{"compound": "intermetallic Cr3Al (110)", "space_group": "#223", "system": "outermost layer half a layer of Al, subsurface 2 Cr", "method": "r²SCAN", "outward displacement of the outermost Al atoms relative to the slab centre [Å]": -0.06}
{"compound": "yttrium oxide fluoride", "space_group": "#216", "system": "in the LaOF lattice", "method": "B1WC", "softest optical mode frequency at q = 0 (negative if unstable) [cm-1]": 119.5}
{"compound": "MnSb(10-10) contact to SrS(100)", "method": "r2SCAN+rVV10 with HSE06 band edges", "remark": "this method failed a lab check: a barrier's change between two metals on one substrate", "Schottky barrier height for electrons [eV]": 1.88, "Schottky barrier height for holes [eV]": 1.53}
{"compound": "tantalum niobium phosphide (Ta3NbP4)", "space_group": "#8", "method": "r²SCAN", "average distance d_avg from Ta to the 7 nearest atoms [Å]": 2.618, "average distance d_avg from Nb to the 7 nearest atoms [Å]": 2.620}
{"compound": "vanadium trifluoride oxide", "space_group": "#7", "method": "r2SCAN+rVV10", "elastic modulus c44 [GPa]": 24.9, "elastic modulus c55 [GPa]": 19.5, "elastic modulus c66 [GPa]": 15.8, "elastic modulus c15 [GPa]": -4.8, "elastic modulus c25 [GPa]": 4.1, "elastic modulus c35 [GPa]": -9.1}
{"compound": "rubidium scandium aluminum fluoride (Rb3Sc2AlF12)", "space_group": "#2", "method": "r²SCAN", "density [g/cc]": 3.55, "E_hull (compound itself excluded from the hull) [meV/atom]": 14, "cohesive energy (E_coh) [eV per atom]": 5.15}
{"compound": "indium vanadium chloride (In3VCl6)", "space_group": "#14", "method": "r2SCAN+U+rVV10", "energy above the convex hull [meV/atom]": 86, "density [g/cc]": 3.83}
{"compound": "Mo3S3I", "space_group": "R-3", "method": "r²SCAN", "N(EF) [per eV per atom]": 0.58}
{"compound": "Sr7CaRh2O12", "space_group": "R32", "method": "r²SCAN", "rms displacement of Sr along c at 298 K [Å]": 0.076, "298 K rms displacement ⟨u_⊥c²⟩^(1/2) of strontium atoms [Å]": 0.079, "rms displacement of Ca along c at 298 K [Å]": 0.066, "298 K rms displacement ⟨u_⊥c²⟩^(1/2) of calcium atoms [Å]": 0.080, "rms displacement of Rh along c at 298 K [Å]": 0.055, "298 K rms displacement ⟨u_⊥c²⟩^(1/2) of rhodium atoms [Å]": 0.060}
{"compound": "lithium thallium silver bromide (Li2TlAg3Br6)", "space_group": "#12", "method": "r2SCAN+rVV10", "hole eff. mass (c direction) [m_e]": 0.36, "b-axis hole effective mass [m_e]": 0.54, "mh* normal to the bc plane [m_e]": 31}
{"compound": "Bi4SeS5", "space_group": "#12", "method": "HSE06 + SOC", "σ/τ (undoped, best-conducting axis, 300 K) [×10¹⁸ per Ω m s]": 0.0019, "σ/τ (undoped, best-conducting axis, 600 K) [×10¹⁸ per Ω m s]": 0.40, "σ/τ (undoped, best-conducting axis, 900 K) [×10¹⁸ per Ω m s]": 2.9, "undoped σ/τ along the second-best conducting axis at 300 K [×10¹⁸ per Ω m s]": 0.00085, "undoped σ/τ along the second-best conducting axis at 600 K [×10¹⁸ per Ω m s]": 0.21, "undoped σ/τ along the second-best conducting axis at 900 K [×10¹⁸ per Ω m s]": 1.7}
{"compound": "Ti5Si2Te2", "space_group": "Cmce", "method": "r²SCAN", "density of states at the Fermi level with spin-orbit coupling [per eV per atom]": 0.44}
{"compound": "calcium palladium germanide (Ca2PdGe2)", "space_group": "#12", "method": "r²SCAN", "Im ε_inter at ħω = 0.5 eV": 34, "Im ε_inter at ħω = 0.75 eV": 23, "Im ε_inter at ħω = 1 eV": 13, "Im ε_inter at ħω = 1.25 eV": 11, "Im ε_inter at ħω = 1.5 eV": 11, "Im ε_inter at ħω = 2 eV": 12}
{"compound": "CuAu-I ordered InGaAs2", "space_group": "#115", "system": "Be-C pair (BeGa–CAs), compositionally ordered alloy", "method": "r²SCAN", "complex binding energy ((Be_Ga-C_As)^2- formed from Be_Ga^- + C_As^-, energy cost of separating the pair) [eV]": -0.44}
{"compound": "KLi2Sb", "space_group": "R-3m", "method": "r2SCAN+D3(BJ)", "calculated direct band gap [eV]": 1.045}
{"compound": "SrHfO3/LaScO3 heterostructure, (001) orientation, at the in-plane lattice constant of BaSnO3", "method": "a dielectric-dependent hybrid + SOC", "remark": "this method failed a lab check: barrier for electrons", "conduction band offset ΔEc (positive if lower in the first layer) [eV]": 0.183}